DFT results

Task: estimate the DFT-r2SCAN result for PrSn2 [Cmmm].
Answer: ratio of the second-greatest to the greatest of the three principal plasma energies 0.95, share of sunlight that a flat surface absorbs 40 %, transmittance of daylight through a film 10 nm thick 24 %, plasmonic quality −ε1/ε2 at 633 nm 0.17, reflectance at 633 nm 57 % and contrast of the reflectance between polarisations at 633 nm 3 points

Task: estimate the DFT-HSE06 result for the cesium yttrium uranium selenide Cs3Y3USe8 [R-3m].
Answer: calculated band gap 2.4 eV

Task: estimate the r²SCAN with hybrid band edges result for the GaN–Ga0.8Nb0.2O1.7 interface (remark: a learned potential made the glass; this method failed a lab check: barrier for electrons).
Answer: electron barrier 1.026 eV

Q: What does DFT-r2SCAN give for intermetallic Li2Pd5In2 [P4/mmm]?
A: The formation energy is -0.5 eV per atom.

Q: What does DFT-r2SCAN give for intermetallic CaRh3Sn2 [P6mm]?
A: The elastic constant (C11) is 180 GPa, the elastic constant (C12) is 64.0 GPa, the elastic constant (C13) is 88.6 GPa, the elastic constant (C33) is 242 GPa and the elastic constant (C44) is 66.7 GPa.

Q: What does DFT-r2SCAN give for intermetallic Zr2Ti3Ir [R-3m]?
A: The lowest optical phonon at the zone centre (negative if imaginary) is 103.6 cm⁻¹.

Q: What does DFT-r2SCAN give for intermetallic MgHf6Zr [Amm2]?
A: The states at Fermi level with spin-orbit coupling is 0.62 per eV per atom and the cohesive energy with spin-orbit coupling is 5.38 eV/atom.

Q: What does SevenNet-0 (machine-learned potential) give for the cesium indium fluoride Cs2InF5 [P4/mmm]?
A: The formation energy is -2.7 eV per atom.

Q: What does MACE-MPA-0 (machine-learned potential) give for AuCsMgSSe [C2/m]?
A: The formation energy is -1.0 eV per atom.

Q: What does DFT-r2SCAN give for FeGa2SeS3 [P1]?
A: The bulk modulus is 46 GPa.

Task: estimate the DFT-r2SCAN result for Ca2NiPt4Si3 [P-4m2].
Answer: nearest neighbours (Pt–Si) 2.34 Å, nearest neighbours (Ni–Pt) 2.47 Å and nearest neighbours (Ca–Pt) 3.12 Å

Task: estimate the DFT-r2SCAN result for the iron indium fluoride FeInF6 [R-3] (remark: not the ground state).
Answer: lowest optical phonon at the zone centre (negative if imaginary) 121.9 cm⁻¹